trigonal HfZrO (space group No. 156) by DFT (PBEsol) -> cell volume V 46.10 Å³, number of formula units Z 1, volume per atom 15.37 Å³
orthorhombic Ra2Pd3 (space group No. 71) by r²SCAN+rVV10 -> cell volume V 262.9 Å³, number of atoms in the cell 10
orthorhombic W2MoSi6 (space group No. 21) by r²SCAN+rVV10 -> cell volume V 239.3 Å³, number of formula units Z 2
rhombohedral K3Ba2P (space group No. 166) by DFT (r2SCAN) -> cell volume V (hexagonal axes, Z = 3) 1122 Å³, volume per atom 62.35 Å³
orthorhombic In3P2As (space group No. 44) by DFT (LDA) -> cell volume V 308.0 Å³, number of formula units Z 2, volume per atom 25.66 Å³
orthorhombic ZrPd6Pt5 (space group No. 71) by DFT (r2SCAN) -> cell volume V (Z = 2) 370.8 Å³
trigonal Mn4Fe3Sb3 (space group No. 164) by r²SCAN+rVV10 -> cell volume V 1405 Å³, number of formula units Z 8, volume per atom 17.56 Å³
L12 TiPt3 by DFT (r2SCAN) -> cell volume V (Z = 1) 60.45 Å³